First-principles data

According to DFT-LDA, a (101)-oriented surface of tetragonal Ni2TlSe2 (nickel thallium selenide) [I4/mmm, no. 139] (d_slab = 3.7 Å) (remark: doubtful: it includes the strain energy of another functional's geometry) has a surface energy of 0.75 J/m^2.
According to r²SCAN, a hexagonal Nb-Mn-Ir compound Nb2Mn3Ir(10-12) slab [P63/mmc, no. 194] has a surface energy of 2.47 J/m^2.
According to r²SCAN+SOC, an orthorhombic Sc-Hf-Zr compound Sc3Hf4Zr4(001) slab [Immm, no. 71] (d_slab = 17.4 Å) (remark: doubtful: it includes the strain energy of another functional's geometry) has a surface energy of 2.03 J/m^2.
According to r²SCAN, a (110)-oriented surface of cubic Ni7Ge (nickel germanide) [Fm-3m, no. 225] has a surface energy of 2.28 J/m^2.
At the r²SCAN level, a trigonal Pd-Pt-Cu compound PdPt3Cu2(10-10) slab [P-3m1, no. 164] (top layer PtCu, then PdPt) shows a surface energy of 1.97 J/m^2.
According to r²SCAN, a cubic CaCu3Mn2Ru2O12(100) slab [Pn-3, no. 201] has a surface energy of 1.38 J/m^2.
According to r²SCAN+rVV10, a (112)-oriented surface of orthorhombic MnTaN2 (manganese tantalum nitride) [Cmcm, no. 63] has a surface energy of 2.29 J/m^2.
At the r²SCAN level, a (010)-oriented surface of monoclinic Mg2Au3TaO6 (magnesium gold tantalum oxide) [C2/m, no. 12] shows a surface energy of 0.88 J/m^2.
According to r²SCAN, a monoclinic Cs6LiGa4NbS12(110) slab [C2, no. 5] has a surface energy of 0.18 J/m^2.
At the r²SCAN level, the (10-11) surface of Ru2Ir3B3 [P63/mmc] shows a surface energy of 2.50 J/m^2.
At the mBEEF level, the (11-20) surface of YHfP2 [R-3m] (3.8 Å film) (remark: doubtful: it includes the strain energy of another functional's geometry) shows a surface energy of 1.26 J/m^2.
According to r²SCAN, a cubic Hf-Mn-Ir compound Hf2MnIr(331) slab [Fm-3m, no. 225] (spin polarisation off) has a surface energy of 2.78 J/m^2.